formula	space group	theory	result
PbGa8Si7O28	P1, #1	r2SCAN meta-GGA	unit cell volume 500.3 Å³; number of atoms in the cell 44
CaEuNH	P63mc, #186	BEEF-vdW	unit cell volume 137.7 Å³; number of formula units Z 2
Ca2Au3Al2	Cmcm, #63	r2SCAN meta-GGA	volume of the unit cell 597.2 Å³; number of formula units Z 4
Mg3Pd4Sb	C2/m	PET-OMAD-S (machine-learned potential)	unit-cell volume 258.5 Å³; number of atoms in the cell 16
Fe2NiB	I-4, #82	r2SCAN meta-GGA	unit cell volume 308.8 Å³; number of formula units Z 8
Cs2FeCdC6N6	Fm-3m, #225	r2SCAN meta-GGA	unit cell volume (64 atoms) 1235 Å³
sulphur	C2/c, #15	r²SCAN+D3(BJ)	unit cell volume (40 atoms) 1012 Å³
ZrVNb2	Imm2	r2SCAN meta-GGA	cell volume (Z = 2) 147.9 Å³
TaIr	Pmma, #51	GGA-PBE	cell volume V 193.6 Å³; number of formula units Z 6
Zr3Ge	Pm-3m, #221	mBEEF	cell volume V (Z = 1) 79.62 Å³
barium digermanate	P-1, #2	r2SCAN meta-GGA	cell volume V (Z = 2) 199.0 Å³; volume per atom 12.44 Å³
BeThN	Cmcm, #63	r2SCAN meta-GGA	unit cell volume (Z = 4) 181.7 Å³
Ga2AlNAs2	Cm	SOGGA11	cell volume 217.9 Å³; number of formula units Z 2
CuCr4AlTe8	F-43m, #216	MACE-MPA-0 (machine-learned potential)	unit cell volume 1483 Å³; number of formula units Z 4; volume per atom 26.49 Å³
Be4Se3O	P-43m, #215	N12	unit cell volume (Z = 1) 108.4 Å³
Ti6AgIn	Amm2, #38	r2SCAN meta-GGA	conventional cell volume (Z = 2) 285.9 Å³
Sr2ZrPbO6	Amm2, #38	GGA-PBE	unit cell volume 309.8 Å³; number of atoms in the cell 20
Cu2CdSnO4	P-3m1, #164	GGA-PBEsol	conventional cell volume 115.8 Å³; number of atoms in the cell 8
RbPaS2	R-3m, #166	r²SCAN+rVV10	unit-cell volume (hexagonal axes, Z = 3) 325.8 Å³; volume per atom 27.15 Å³
In3Al2P2As3	R3m, #160	GGA-PBEsol	conventional cell volume (hexagonal axes) 746.3 Å³; number of formula units Z 3; volume per atom 24.88 Å³
MgInCu4	F-43m, #216	GGA-PBEsol	unit cell volume 336.6 Å³; number of formula units Z 4; volume per atom 14.02 Å³
SrAgBiSe3	P21/m, #11	GGA-PBEsol	unit cell volume (12 atoms) 317.6 Å³; volume per atom 26.47 Å³
Na20CoMo9O40	I-4, #82	r²SCAN+U	unit cell volume 1851 Å³; number of formula units Z 2
BaAg2O2	P-3m1, #164	GGA-PBEsol	cell volume (5 atoms) 84.45 Å³; volume per atom 16.89 Å³
CsCuNiCl6	C2, #5	r²SCAN+U+rVV10	volume of the conventional unit cell 507.4 Å³; number of formula units Z 2
Ti3Pt2PdZn2Al	Amm2, #38	r2SCAN meta-GGA	unit-cell volume (18 atoms) 270.0 Å³
sodium rhodanide	R3m, #160	r2SCAN meta-GGA	conventional cell volume (hexagonal axes) 235.2 Å³; number of atoms in the cell 12
Ba2GaO3Br	P4/nmm, #129	HSE06 hybrid DFT	unit cell volume 271.2 Å³; number of atoms in the cell 14; volume per atom 19.37 Å³
kappa-phase Zr9Mo4Co	-	r2SCAN meta-GGA	unit cell volume 562.5 Å³; number of formula units Z 2; volume per atom 20.09 Å³
Ni2Pt2Ag5	Immm	r2SCAN meta-GGA	unit-cell volume 279.0 Å³; number of formula units Z 2; volume per atom 15.50 Å³
Li3V2O2(PO4)2	P-1, #2	r²SCAN+U	cell volume V (Z = 1) 169.5 Å³
Rb3Nd2TbTe6	C2/m	r²SCAN+rVV10	conventional cell volume (24 atoms) 916.8 Å³